{"compound": "sodium lithium tantalum selenide (NaLi2TaSe4)", "space_group": "P-42m, no. 111", "method": "r2SCAN+rVV10", "computed energy band gap [eV]": 2.85}
{"compound": "Se2S", "space_group": "P1", "system": "-3.6% biaxial strain in the (001) plane", "method": "r2SCAN+D3(BJ)", "computed energy band gap [eV]": 1.32}
{"compound": "Zr6P2S", "space_group": "C2/m, no. 12", "method": "r2SCAN", "computed energy band gap [eV]": 0.00}
{"compound": "cubic perovskite PbRbCl3", "space_group": "Pm-3m, no. 221", "method": "HISS", "computed energy band gap [eV]": 3.06}
{"compound": "ZnCu2GeS2Te2", "space_group": "C2, no. 5", "system": "+2.4% biaxial strain in (001), no Poisson relaxation", "method": "HSEsol+SOC", "computed energy band gap [eV]": 0.80}
{"compound": "C4H10ClN", "space_group": "Pnma, no. 62", "method": "HSE06", "computed energy band gap [eV]": 6.61}
{"compound": "RbKIn2Br4", "space_group": "P2/m", "method": "HSE06", "computed energy band gap [eV]": 3.27}
{"compound": "CuNi2S3", "space_group": "Fdd2", "method": "HSE06", "computed energy band gap [eV]": 0.00}
{"compound": "C6H12CaO14P2", "space_group": "P-1", "method": "GW (G0W0@r2SCAN)", "computed energy band gap [eV]": 6.78}
{"compound": "NaNO3", "space_group": "R-3c", "system": "on the lattice of AgNO3", "method": "HSE06", "computed energy band gap [eV]": 5.15}
{"compound": "NaLi2AsSe4", "space_group": "I-42m", "method": "HSE06", "computed energy band gap [eV]": 1.76}
{"compound": "Mg-Sn compound MgSn2", "space_group": "C2/c, no. 15", "system": "same cell size and shape as MgIn2", "method": "HSE06", "computed energy band gap [eV]": 0.00}
{"compound": "cobalt nickel phosphide (CoNiP)", "space_group": "Pnma, no. 62", "method": "HSE06", "computed energy band gap [eV]": 0.00}
{"compound": "IrTlP2S7", "space_group": "C2, no. 5", "method": "HSE06", "computed energy band gap [eV]": 2.60}
{"compound": "VMo3S3Se5", "space_group": "P3m1, no. 156", "method": "LDA", "computed energy band gap [eV]": 0.00}
{"compound": "cesium lithium neodymium sulfide (CsLiNd2S4)", "space_group": "Cmcm, no. 63", "method": "HSE06", "remark": "4f levels left out", "computed energy band gap [eV]": 2.66}
{"compound": "SnCdSTe", "space_group": "P21/m, no. 11", "system": "same cell size and shape as PbSnSTe", "method": "HSE06", "computed energy band gap [eV]": 0.59}
{"compound": "Fr6H2BrCl3", "space_group": "Cm", "system": "+1.5% biaxial strain in the (100) plane", "method": "HSE06", "computed energy band gap [eV]": 3.55}
{"compound": "BaGeP2", "space_group": "I-42d, no. 122", "method": "HSE06", "computed energy band gap [eV]": 1.12}
{"compound": "C8H11CdN9O10", "space_group": "P-1", "method": "r2SCAN+rVV10", "computed energy band gap [eV]": 2.03}
{"compound": "sodium silver niobium oxide (NaAgNb6O16)", "space_group": "C2, no. 5", "method": "HSE06", "computed energy band gap [eV]": 3.10}
{"compound": "U-Pd-Ga compound U2PdGa3", "space_group": "Cm, no. 8", "method": "r2SCAN", "computed energy band gap [eV]": 0.00}
{"compound": "ordered Cd0.5Zn0.5S", "space_group": "Cm, no. 8", "method": "HSE06", "computed energy band gap [eV]": 2.55}
{"compound": "magnesium zirconium nitride (MgZrN2)", "space_group": "R-3m, no. 166", "method": "HSE06", "computed energy band gap [eV]": 2.04}
{"compound": "MgFe3O(PO4)3", "space_group": "P21/m", "method": "HSE06", "computed energy band gap [eV]": 3.27}
{"compound": "Mo-Ru-Co compound MoRu4Co", "space_group": "R3, no. 146", "method": "HSE06", "computed energy band gap [eV]": 0.00}
{"compound": "Sn4SSeTe2", "space_group": "P4/mmm, no. 123", "system": "same cell size and shape as Ge4SSeTe2", "method": "HSE06", "computed energy band gap [eV]": 0.00}
{"compound": "SnCd2SiP4", "space_group": "I-4, no. 82", "method": "TM", "computed energy band gap [eV]": 1.37}
{"compound": "magnesium hafnium carbide (MgHf2C)", "space_group": "P63/mmc, no. 194", "system": "same cell size and shape as MgTi2C", "method": "HSE06", "computed energy band gap [eV]": 0.00}
{"compound": "zirconium gallium carbide (Zr2GaC)", "space_group": "R3m, no. 160", "method": "HISS", "computed energy band gap [eV]": 0.00}
{"compound": "yttrium bismuth antimonide (Y4BiSb3)", "space_group": "Cmmm, no. 65", "system": "at 4 GPa", "method": "OFR2", "computed energy band gap [eV]": 0.00}
{"compound": "lanthanum manganese rhodium phosphide (LaMn3Rh3P4)", "space_group": "P-6m2, no. 187", "method": "r2SCAN", "computed energy band gap [eV]": 0.00}